| Compound | Space group | Theory | Result |
|---|---|---|---|
| Pd8 Se1 | P$\bar{6}$2m | r²SCAN | imaginary part of the interband dielectric function at 3 eV 10; imaginary part of the interband dielectric function at 5 eV 5.6 |
| Sc8 Ti1 | I4/mmm | r²SCAN | imaginary part of the interband dielectric function at 3 eV 10; imaginary part of the interband dielectric function at 5 eV 3.0 |
| SrAg2Sn2 | P4/nmm | r²SCAN | imaginary part of the interband dielectric function at 0.5 eV 53; imaginary part of the interband dielectric function at 0.75 eV 33; imaginary part of the interband dielectric function at 1 eV 32; imaginary part of the interband dielectric function at 1.25 eV 18; imaginary part of the interband dielectric function at 1.5 eV 10; imaginary part of the interband dielectric function at 2 eV 6.3 |
| Cu2 Pt1 Ti1 | P2$_1$/m | r²SCAN | imaginary part of the interband dielectric function at 3 eV 17; imaginary part of the interband dielectric function at 5 eV 8.2 |
| Zn1 Zr2 | Cmcm | r²SCAN | imaginary part of the interband dielectric function at 3 eV 15; imaginary part of the interband dielectric function at 5 eV 8.3 |
| Nb1 Se4 V1 | P$\bar{6}$m2 | r2SCAN+rVV10 | imaginary part of the interband dielectric function at 0.5 eV 3.1; imaginary part of the interband dielectric function at 0.75 eV 2.7; imaginary part of the interband dielectric function at 1 eV 6.6; imaginary part of the interband dielectric function at 1.25 eV 6.1; imaginary part of the interband dielectric function at 1.5 eV 6.3; imaginary part of the interband dielectric function at 2 eV 9.6 |
| As2 S3 Si1 Y6 | C2/m | r²SCAN | imaginary part of the interband dielectric function at 3 eV 7.1; imaginary part of the interband dielectric function at 5 eV 7.0 |
| RhCuAl2 | P4/mmm | r²SCAN | imaginary part of the interband dielectric function at 0.5 eV 52; imaginary part of the interband dielectric function at 0.75 eV 33; imaginary part of the interband dielectric function at 1 eV 25; imaginary part of the interband dielectric function at 1.25 eV 13; imaginary part of the interband dielectric function at 1.5 eV 9.5; imaginary part of the interband dielectric function at 2 eV 4.5 |
| Ir1 Rh4 Zn5 | P4/mmm | r²SCAN | imaginary part of the interband dielectric function at 3 eV 12; imaginary part of the interband dielectric function at 5 eV 4.5 |
| Ge2 Pd1 Y1 | R$\bar{3}$m | r²SCAN | imaginary part of the interband dielectric function at 0.5 eV 29; imaginary part of the interband dielectric function at 0.75 eV 22; imaginary part of the interband dielectric function at 1 eV 22; imaginary part of the interband dielectric function at 1.25 eV 21; imaginary part of the interband dielectric function at 1.5 eV 18; imaginary part of the interband dielectric function at 2 eV 19 |
| Cu4 Ga1 Sc1 Ti1 Zn1 | P4/mmm | r²SCAN | imaginary part of the interband dielectric function at 0.5 eV 48; imaginary part of the interband dielectric function at 0.75 eV 29; imaginary part of the interband dielectric function at 1 eV 29; imaginary part of the interband dielectric function at 1.25 eV 30; imaginary part of the interband dielectric function at 1.5 eV 20; imaginary part of the interband dielectric function at 2 eV 11 |
| Cu2 Ge1 Si1 Sr1 | I4mm | r²SCAN | imaginary part of the interband dielectric function at 3 eV 13; imaginary part of the interband dielectric function at 5 eV 8.0 |
| Cu2 In3 Y2 | C2/m | r²SCAN | imaginary part of the interband dielectric function at 0.5 eV 59; imaginary part of the interband dielectric function at 0.75 eV 49; imaginary part of the interband dielectric function at 1 eV 51; imaginary part of the interband dielectric function at 1.25 eV 33; imaginary part of the interband dielectric function at 1.5 eV 27; imaginary part of the interband dielectric function at 2 eV 18 |
| In1 Ni2 Zr2 | P4/mbm | r²SCAN | imaginary part of the interband dielectric function at 0.5 eV 38; imaginary part of the interband dielectric function at 0.75 eV 39; imaginary part of the interband dielectric function at 1 eV 31; imaginary part of the interband dielectric function at 1.25 eV 39; imaginary part of the interband dielectric function at 1.5 eV 23; imaginary part of the interband dielectric function at 2 eV 23 |
| Ca1 O4 Pd3 | Pm$\bar{3}$n | r²SCAN | imaginary part of the interband dielectric function at 0.5 eV 19; imaginary part of the interband dielectric function at 0.75 eV 7.6; imaginary part of the interband dielectric function at 1 eV 6.7; imaginary part of the interband dielectric function at 1.25 eV 14; imaginary part of the interband dielectric function at 1.5 eV 12; imaginary part of the interband dielectric function at 2 eV 11 |
| FeNiGaAl | F-43m | r²SCAN | imaginary part of the interband dielectric function at 3 eV 8.7; imaginary part of the interband dielectric function at 5 eV 9.6 |